First-principles data

NbSe2S (P21/m); r²SCAN+rVV10; mean Bader effective charge Q_B of Nb: 1.76 e; mean Bader effective charge Q_B of Se: -0.40 e; mean Bader effective charge Q_B of S: -0.96 e
C6H4CuN2O10 (No. 15); r²SCAN+U+rVV10; number of 2p electrons per nitrogen atom in filled states: 1.9; normalized first moment of the occupied N 2p projected density of states about the VBM: -7.65 eV; number of 1s electrons per hydrogen atom in filled states: 0.3; normalized first moment of the occupied H 1s projected density of states about the VBM: -7.70 eV
Ru2OBr8 (No. 12); r²SCAN+rVV10 shifted to the HSE06 gap; calculated blueshift of the absorption onset from the bandgap: 0.21 eV; direct absorption onset at α = 10 μm⁻¹: 1.06 eV; maximum theoretical PV efficiency for a 0.5-micrometer-thick absorber (direct absorption only): 22.9 %
CuAlGeS4 (No. 82), electrons in the conduction band; r²SCAN with spin–orbit coupling; 900 K Seebeck coefficient when doped to 1e+18 carriers per cubic centimeter: -693 μV K⁻¹; 900 K Seebeck coefficient when doped to 1e+19 carriers per cubic centimeter: -496 μV K⁻¹; 900 K Seebeck coefficient when doped to 1e+20 carriers per cubic centimeter: -305 μV K⁻¹; 900 K Seebeck coefficient when doped to 1e+21 carriers per cubic centimeter: -146 μV K⁻¹